Calculated properties

orthorhombic In5PdMg6 (Cmmm, no. 65) by r2SCAN meta-GGA => volume of the conventional unit cell 510.2 Å³, number of atoms in the cell 24
Zn4Se2TeS (Pm) by HSE06 hybrid DFT => volume of the conventional unit cell (8 atoms) 189.8 Å³
orthorhombic InLaSrSeS3 (Pnma, no. 62) by r²SCAN+rVV10 => volume of the conventional unit cell (Z = 4) 695.2 Å³
CuScAsCl (R3m) by DFT-LDA => volume of the conventional unit cell (hexagonal axes) 255.4 Å³, number of formula units Z 3
tetragonal CoW4P (P4/mcc, no. 124) by DFT (PBE) => volume of the conventional unit cell 170.1 Å³, number of atoms in the cell 12
rhombohedral Ni3O3F (R-3m, no. 166) by r²SCAN+U => volume of the conventional unit cell (hexagonal axes, 42 atoms) 438.9 Å³
hexagonal CoNiP (P-62m) by r2SCAN meta-GGA => volume of the conventional unit cell 94.77 Å³, number of atoms in the cell 9
hexagonal CuSc2Ge3 (P-6m2, no. 187) by HSE06 hybrid DFT => volume of the conventional unit cell (Z = 1) 103.8 Å³
tetragonal TiIn2MgO6 (P4/mmm, no. 123) by r2SCAN meta-GGA => volume of the conventional unit cell 113.7 Å³, number of formula units Z 1, volume per atom 11.37 Å³
trigonal Co2Mn (P-3m1, no. 164) by DFT (PBEsol) => volume of the conventional unit cell 29.94 Å³, number of formula units Z 1
CsMg3ZnSbAs2 (Pmm2) by DFT (PBEsol) => volume of the conventional unit cell (8 atoms) 216.0 Å³
Zr3TiSb4 (P3m1) by MACE-MPA-0 (machine-learned potential) => volume of the conventional unit cell (8 atoms) 190.7 Å³